[r²SCAN+rVV10] tetragonal KSrMg2SnSi in P4/nmm: conventional cell volume = 343.9 Å³, number of atoms in the cell = 12
[r2SCAN meta-GGA] CaAuP in P63/mmc: cell volume (Z = 2) = 124.7 Å³
[r²SCAN+rVV10] FrRb4I5 in R-3m: unit cell volume (hexagonal axes, Z = 3) = 1522 Å³
[DFT (PBEsol)] tetragonal MgCdY6Si4 in P4/mmm: unit cell volume = 270.2 Å³, number of formula units Z = 1, volume per atom = 22.52 Å³
[MS-B86bl] hexagonal Os2B3 in P63/mmc: unit cell volume = 95.54 Å³, number of atoms in the cell = 10
[MS1] trigonal InGa3As3Sb in P3m1: unit cell volume (8 atoms) = 207.9 Å³, volume per atom = 25.99 Å³
[r2SCAN meta-GGA] cubic MgPdIn in F-43m: conventional cell volume (Z = 4) = 252.7 Å³, volume per atom = 21.06 Å³
[DFT (PBE)] hexagonal CaNi2 in P63/mmc: unit cell volume = 187.4 Å³, number of formula units Z = 4
[PBE+D3(BJ)] trigonal Bi4Sb2Te5Se in P3m1: cell volume V = 385.1 Å³, number of formula units Z = 1, volume per atom = 32.10 Å³
[SevenNet-0 (machine-learned potential)] monoclinic Sn4SSeTe2 in C2/m: unit cell volume = 470.4 Å³, number of formula units Z = 2
[PET-OMAD-S (machine-learned potential)] orthorhombic NbMo in Cmm2: cell volume (Z = 6) = 196.1 Å³, volume per atom = 16.34 Å³
[r2SCAN meta-GGA] YAl2CmO6 in Imm2: volume of the conventional unit cell (20 atoms) = 207.2 Å³